Simulation summary

crystal, space group, method, result
AgGaS₂, "Pmn2₁, no. 31", HSE06 hybrid DFT, volume of the unit cell 176.4 Å³; number of atoms in the cell 8
Mn₂TiSe₃, "Pm, no. 6", r2SCAN+rVV10, volume of the unit cell 243.5 Å³; number of atoms in the cell 12
HfHg2B, P-3m1, r2SCAN meta-GGA, volume of the unit cell (Z = 2) 140.0 Å³; volume per atom 17.50 Å³
ScGaSb₂, "P3m1, no. 156", r2SCAN+rVV10, volume of the unit cell (20 atoms) 536.6 Å³